Calculations on monoclinic Al2PdCl8 (space group P2_1/c, #14) with hybrid DFT (HSE06) yield a calculated least direct gap of 3.10 eV and a calculated band gap with spin-orbit coupling of 3.07 eV. With r2SCAN+rVV10, we obtain for a-Ti0.5Al0.3Hf0.2O1.85 (remark: a learned potential made the glass) a harmonic heat capacity (500 K) of 0.634 J/(g K) and a harmonic heat capacity (600 K) of 0.661 J/(g K). Calculations on a-Sn0.55In0.35Ga0.1O1.77 with r2SCAN with HSE06's shift (remark: a learned potential made the glass) yield a refractive index at 633 nm of 2.075. With DFT (r2SCAN), we obtain for tetragonal Ag3Y (space group I4/mmm, #139) a formation energy of -0.2 eV per atom. With DFT (r2SCAN), we obtain for orthorhombic Ni2ScY (space group Amm2, #38) a plasma frequency of 4.05 eV, a rms Fermi velocity of 3.95 ×10⁵ m/s, a resistivity times mean free path of 12.4 ×10⁻¹⁶ Ω m², a lowest plasma frequency of 2.92 eV, a highest plasma frequency of 4.80 eV and a resistivity times mean free path along best axis of 9.36 ×10⁻¹⁶ Ω m². With r2SCAN with HSE06 band edges, we obtain for interstitial Ni (Ni_i) in monoclinic Al3YN4 (space group Cm, #8) (remark: further charges may be stable) a zero phonon line (electron capture at charge +1) of 1.98 eV, a relaxation energy (electron capture at charge +1) of 0.62 eV, a mean phonon energy (electron capture at charge +1) of 72 meV, a lower bound on the Huang Rhys factor (electron capture at charge +1) of 8.6, a classical barrier to nonradiative capture (electron capture at charge +1) of 0.74 eV and an emission peak if radiative (electron capture at charge +1) of 1.36 eV. Calculations on orthorhombic CeBr3 (space group Cmcm, #63) with r2SCAN+rVV10 yield an energy above hull of 8 meV/atom, a cohesive energy of 4.37 eV/atom and a density of 5.24 g/cm³. As measured, CeBr3 (P63/m) has a density of 5.2 g/cm³ (single crystal). With DFT (r2SCAN), we obtain for the vacancy-Ga pair (VSi–GaSi) in 4H-SiC (remark: Ga_Si–v_Si(-4) may not be converged; Ga_Si–v_Si can rearrange into a lower defect) a transition level above valence band (-3/-4) of 2.69 eV. With r2SCAN + SOC, we obtain for electrons in Na2B12H12 (space group P21/c) a highest power factor over relaxation time (300 K) of 3.0 ×10¹⁰ W/(m K² s), a highest power factor over relaxation time (600 K) of 8.5 ×10¹⁰ W/(m K² s) and a highest power factor over relaxation time (900 K) of 15 ×10¹⁰ W/(m K² s). Calculations on tetragonal CuAg2AsS4 (space group I-4, #82) (at a temperature of 300 K) with DFT (r2SCAN) yield a lattice thermal conductivity within one 100 nm grain (a) of 0.45 W/(m K), a lattice thermal conductivity within one 100 nm grain (b) of 0.45 W/(m K) and a lattice thermal conductivity within one 100 nm grain (c) of 0.34 W/(m K). Calculations on tetragonal Pt12CoMn3 (space group P4/mmm, #123) with DFT (r2SCAN) yield an elastic constant (C11) of 317 GPa, an elastic constant (C12) of 192 GPa, an elastic constant (C13) of 187 GPa, an elastic constant (C33) of 320 GPa, an elastic constant (C44) of 113 GPa and an elastic constant (C66) of 117 GPa. Calculations on C8H12MnN2O4S (space group Pmc21) with r2SCAN+rVV10 yield a nearest neighbours (N–H) of 1.02 Å, a nearest neighbours (H–C) of 1.09 Å, a nearest neighbours (C–C) of 1.39 Å, a nearest neighbours (O–S) of 1.48 Å and a nearest neighbours (Mn–O) of 2.14 Å. Calculations on a-ZrO2 covered by crystalline Ir3Ru, interfacial oxygen 4.5 nm⁻² with r2SCAN with HSE06 band edges (remark: a learned potential made the glass; doubtful) yield a hole barrier of 2.574 eV. With DFT (r2SCAN), we obtain for cubic GaPtRuMg (space group F-43m, #216) a volume of 14 Å³ per atom. With DFT (r2SCAN), we obtain for hexagonal CuSr2LiP2 (space group P-6m2, #187) an electron mass (in the ab plane) of 0.74 m_e and an electron mass (along c) of 8.6 m_e. Calculations on I4/mmm Sr4P2O(001) on Fd-3m Si(111), fit 2 with r2SCAN+rVV10 with HSE06 band edges yield a valence offset (film less substrate) of -1.04 eV and a conduction offset (film less substrate) of -0.250 eV. Calculations on 1T-NiTe2 (space group P-3m1) with revPBE yield a formation energy of -0.2 eV per atom. When it is measured, the formation enthalpy is -21 kcal/mol (298 K). With r2SCAN+rVV10, we obtain for orthorhombic Ta2IrO7 (space group Pnna, #52) a largest atomic moment of 0.32 μB, a magnetisation of 0.00 T and a lead of parallel spins over the best other order of -29 meV per magnetic atom. With r2SCAN+U, we obtain for TlUCl4 (space group C2/c) an energy above hull of 99 meV/atom and a density of 5.23 g/cm³. Calculations on triclinic Al11O15N (space group P1, #1) with DFT (r2SCAN) yield a field gradient Vzz (N) of 1.37 ×10²¹ V/m², a field gradient's asymmetry (N) of 0.73, a quadrupole coupling size (N) of 0.676 MHz and a highest NQR line (N) of 0.630 MHz. Calculations on B6P (space group R-3m) with hybrid DFT (HSE06) yield a calculated band gap of 3.3 eV. When it is measured, the band gap is 3.3 eV (boron carbide type, 300 K, indirect, E perpendicular to c, optical absorption). With DFT (PBEsol), we obtain for trigonal NbTaSi3C5 (space group P3m1, #156) (P = 1.5 GPa) a volume of 12 Å³ per atom. Calculations on tetragonal Sn4PtIr3Sr2 (space group P-4m2, #115) with DFT (r2SCAN) yield a formation energy of -0.6 eV per atom. Calculations on orthorhombic BiBa4AsO8 (space group Cmmm, #65) with DFT (r2SCAN) yield a formation energy of -2.3 eV per atom. With DFT (r2SCAN), we obtain for LaY2Pd (space group Pnma) a site moments (La) of 0.09 μB, a site moments (Y) of 0.09 μB and a site moments (Pd) of 0.03 μB. With DFT (PBEsol), we obtain for inverse perovskite InLa3O (remark: without LO-TO splitting) a highest zone-center phonon frequency of 353 cm⁻¹. With DFT (r2SCAN), we obtain for tetragonal FeMn (space group P4/nmm, #129) a nearest neighbours (Fe–Fe) of 2.58 Å and a nearest neighbours (Mn–Fe) of 2.62 Å. With r2SCAN+rVV10, we obtain for rhombohedral ZnCuSr2 (space group R3m, #160) a nearest neighbours (Cu–Zn) of 2.51 Å, a nearest neighbours (Sr–Cu) of 3.24 Å and a nearest neighbours (Sr–Zn) of 3.25 Å. With DFT (r2SCAN), we obtain for MnInCrSe3 (space group Cmcm) a mean on site force constant (Mn) of 103 N/m, a mean on site force constant (In) of 24 N/m, a mean on site force constant (Cr) of 116 N/m and a mean on site force constant (Se) of 99 N/m. With r2SCAN+rVV10, we obtain for SiGe(110) covered by RbLaO2(10-14) a work of separation of 0.86 J/m², a shortest distance across of 1.62 Å and an interface dipole of -2.40 eV. Calculations on trigonal HfP2O6F2 (space group P-3m1, #164) with r2SCAN+rVV10 yield an electron mass (in the ab plane) of 0.70 m_e and an electron mass (along c) of 9.0 m_e. Calculations on tetragonal ZnPt4Sr2Si3 (space group P-4m2, #115) with DFT (r2SCAN) yield an interband ε2 (0.5 eV) of 87, an interband ε2 (0.75 eV) of 56, an interband ε2 (1 eV) of 34, an interband ε2 (1.25 eV) of 20, an interband ε2 (1.5 eV) of 16 and an interband ε2 (2 eV) of 12.